First-principles data

Crystal, Symmetry, Method, Remark, Net moment [μB/formula unit]
CrMn2Ir, Fm-3m, DFT-PBEsol, doubtful; another spin order may be lower, 4.79
AuLa4Te3, Cmmm, r2SCAN+rVV10, the magnetic order is undecided, 0.63
CsSiBr3, R3m, DFT (r2SCAN), -, 0.00
PdVTiSb3, R3c, DFT (r2SCAN), -, 2.36
InZn2AgSe4, I-42m, hybrid DFT (HSE06), -, 0.00
NiAsS, Pmn21, DFT (r2SCAN), -, 0.6
VS2, P63mc, hybrid DFT (HSE06), other calculations of this phase find no net moment, 1.00
Pb2K6O5, P-1, DFT (r2SCAN), -, 0.00
Mo2VSn2Te10, P-3m1, r2SCAN+SOC, another spin order may be lower, 5.50
LaV2Al20, Fd-3m, revPBE, -, 0.00
BiSc3B4O12, C2/c, DFT (r2SCAN), -, 0.00
Cu4B4TeSe7, P1, DFT (r2SCAN), -, 0.00
CuSbF6, R-3, DFT (r2SCAN), -, 0.00
Bi3Ba6O2, I4/mmm, r2SCAN+rVV10, -, 0.00
InZn2CuS4, Pmn21, hybrid DFT (HSE06), -, 0.00
Al4Fe5Mn, P4/mmm, DFT-PBEsol, another spin order may be lower, 3.92
I2O5, P21/c, DFT (r2SCAN), -, 0.00
CuPI5, P-1, r2SCAN+rVV10, the magnetic order is undecided, 0.00
Mo2In3Li3O12, R3, DFT (r2SCAN), -, 0.00
AlFe3K4O8, Cc, r2SCAN+U, -, 0.00
Bi2Mn2Ba2O, P63/mmc, r2SCAN+rVV10, -, 0.00
U3BC3, P4/mmm, DFT (r2SCAN), -, 0.00
MnK5F9, Pmc21, PBE+U, another spin order may be lower, 3.0
MoCuTeO6, P21212, r2SCAN+rVV10, -, 1.00